Calculated properties

| formula | space group | method | V/N [Å3/atom] |
|---|---|---|---|
| Co₂MnSiO₆ | No. 13 | r2SCAN+U | 11.9 |
| NbPt2Al5 | I4/mmm | GGA-PBEsol | 15.2 |